DFT results

Fe5Pd7 (P4/mmm) / DFT-r2SCAN / ΔH$_{f}$: -0.13 eV/atom
Cu-Au-Sn compound Cu$_{5}$Au$_{7}$Sn (Imm2) / DFT-r2SCAN / ΔH$_{f}$: 0.01 eV/atom